{"formula": "ZrPd5Ga", "sg": "P4/mmm", "xc": "r²SCAN+SOC", "E_f [eV atom⁻¹]": -0.75}
{"formula": "Hf2PtSe6", "sg": "R-3", "xc": "SCAN", "remark": "doubtful: it includes the strain energy of another functional's geometry", "E_f [eV atom⁻¹]": -1.08}
{"formula": "AgCu2PSe4", "sg": "I-42m", "xc": "PET-MAD-S 1.6+D3(BJ) (machine-learned potential)", "E_f [eV atom⁻¹]": -0.18}
{"formula": "TaNbB3", "sg": "Amm2", "case": "1 + 1 superlattice", "xc": "PET-OMat-S (machine-learned potential)", "E_f [eV atom⁻¹]": -0.74}
{"formula": "cryolite-type Na₃MnF₆", "xc": "r²SCAN+U", "E_f [eV atom⁻¹]": -2.95}
{"formula": "TaV₂Ru₃Co₃Pt₃", "sg": "P1̄, triclinic", "xc": "DFT (LDA)", "remark": "doubtful: it includes the strain energy of another functional's geometry", "E_f [eV atom⁻¹]": -0.34}
{"formula": "SrNiO(BO3)", "sg": "Pnma", "xc": "r²SCAN+U", "E_f [eV atom⁻¹]": -2.34}
{"formula": "ordered In₀.₂Ga₀.₆Al₀.₂As", "sg": "R3m, rhombohedral", "xc": "DFT-r2SCAN", "E_f [eV atom⁻¹]": -0.46}
{"formula": "Sr₂NiPtN", "sg": "P4/mmm, tetragonal", "xc": "DFT-r2SCAN", "E_f [eV atom⁻¹]": -0.69}
{"formula": "SrAg₄Br₈", "sg": "R3̄m, rhombohedral", "xc": "r²SCAN+rVV10", "E_f [eV atom⁻¹]": -0.77}
{"formula": "Sc₂IrCo", "sg": "Fm3̄m, cubic", "xc": "DFT-PBEsol", "E_f [eV atom⁻¹]": -0.71}
{"formula": "YLuH₄", "sg": "P4/nmm, tetragonal", "case": "superlattice with 2/2 periodicity", "xc": "WC", "E_f [eV atom⁻¹]": -0.76}
{"formula": "BaAu2InBi", "sg": "I-4m2", "xc": "DFT-r2SCAN", "E_f [eV atom⁻¹]": -0.58}
{"formula": "InBi", "sg": "F4̄3m, cubic", "xc": "r²SCAN+rVV10", "E_f [eV atom⁻¹]": -0.04}
{"formula": "V₅Ge₃", "sg": "P6₃/mcm, hexagonal", "case": "spin polarisation off", "xc": "DFT-r2SCAN", "E_f [eV atom⁻¹]": -0.35, "measured": "V5Ge3 (tetragonal, I4/mcm): formation enthalpy -331.8 kJ/mol, or -0.4299 eV/atom (298 K)"}
{"formula": "CuNbS₂", "sg": "P6₃/mmc, hexagonal", "xc": "DFT-r2SCAN", "E_f [eV atom⁻¹]": -0.92}